According to HSE06 with spin–orbit coupling, electrons as charge carriers in Tl2CO3 (space group C2/m) has a S at carrier concentration 1e+18 cm⁻³ and T = 300 K of -490 μV/K, a S at carrier concentration 1e+19 cm⁻³ and T = 300 K of -295 μV/K, a S at carrier concentration 1e+20 cm⁻³ and T = 300 K of -122 μV/K and a S at carrier concentration 1e+21 cm⁻³ and T = 300 K of -38 μV/K.

At the HSE06 with spin–orbit coupling level, electrons in SrSnS2 (space group P21/c) shows a S at carrier concentration 1e+18 cm⁻³ and T = 300 K of -474 μV/K, a S at carrier concentration 1e+19 cm⁻³ and T = 300 K of -281 μV/K, a S at carrier concentration 1e+20 cm⁻³ and T = 300 K of -118 μV/K and a S at carrier concentration 1e+21 cm⁻³ and T = 300 K of -28 μV/K.

According to r2SCAN with spin–orbit coupling, electrons in Ba4YCuW2O12 (space group P4/mmm) (remark: The undoped crystal's own electrons and holes change the coefficient by 10 μV/K or more up to 10¹⁹ per cm³ at 300 K, up to 10²⁰ at 600 K and up to 10²⁰ at 900 K, and the second set's often at heavier doping and lower temperature too. Those values hang on the gap, and on giving electrons and holes the same relaxation time. r2SCAN usually makes a gap too narrow. HSE06 gives these bands a gap of 1.37 eV) has a S at carrier concentration 1e+18 cm⁻³ and T = 300 K of -95 μV/K, a S at carrier concentration 1e+19 cm⁻³ and T = 300 K of -167 μV/K, a S at carrier concentration 1e+20 cm⁻³ and T = 300 K of -130 μV/K and a S at carrier concentration 1e+21 cm⁻³ and T = 300 K of -16 μV/K.

According to HSE06 with spin–orbit coupling, electrons as charge carriers in SnAu2S3 (space group Cmc21) has a S at carrier concentration 1e+18 cm⁻³ and T = 300 K of -516 μV/K, a S at carrier concentration 1e+19 cm⁻³ and T = 300 K of -321 μV/K, a S at carrier concentration 1e+20 cm⁻³ and T = 300 K of -147 μV/K and a S at carrier concentration 1e+21 cm⁻³ and T = 300 K of -43 μV/K.